Q: What does r²SCAN + SOC give for n-type conduction in strontium aluminum selenide SrAl2Se4 (Cccm)?
A: The 300 K Seebeck coefficient when doped to 1e+18 carriers per cubic centimeter is -457 uV/K, the 300 K Seebeck coefficient when doped to 1e+19 carriers per cubic centimeter is -269 uV/K and the 300 K Seebeck coefficient when doped to 1e+20 carriers per cubic centimeter is -138 uV/K.

Task: estimate the HSE06 + SOC result for holes in CaTi2SnO6 (Amm2).
Answer: 300 K Seebeck coefficient when doped to 1e+18 carriers per cubic centimeter 570 uV/K, 300 K Seebeck coefficient when doped to 1e+19 carriers per cubic centimeter 372 uV/K, 300 K Seebeck coefficient when doped to 1e+20 carriers per cubic centimeter 181 uV/K and 300 K Seebeck coefficient when doped to 1e+21 carriers per cubic centimeter 47 uV/K

Q: What does HSE06 + SOC give for holes in tellurium dioxide (TeO2) (P-1)?
A: The 300 K Seebeck coefficient when doped to 1e+18 carriers per cubic centimeter is 706 uV/K, the 300 K Seebeck coefficient when doped to 1e+19 carriers per cubic centimeter is 507 uV/K, the 300 K Seebeck coefficient when doped to 1e+20 carriers per cubic centimeter is 309 uV/K and the 300 K Seebeck coefficient when doped to 1e+21 carriers per cubic centimeter is 119 uV/K.

Task: estimate the r²SCAN + SOC result for holes in Sn5O2(PO4)2 (P-1).
Answer: 300 K Seebeck coefficient when doped to 1e+18 carriers per cubic centimeter 592 uV/K, 300 K Seebeck coefficient when doped to 1e+19 carriers per cubic centimeter 395 uV/K, 300 K Seebeck coefficient when doped to 1e+20 carriers per cubic centimeter 208 uV/K and 300 K Seebeck coefficient when doped to 1e+21 carriers per cubic centimeter 65 uV/K